According to r²SCAN, Y2Ir2In in No. 15 has a volume of the unit cell of 434.0 Å³ and a number of formula units Z of 4.
According to WC, Na2SiO3 in No. 36 has a volume of the unit cell (24 atoms) of 310.5 Å³.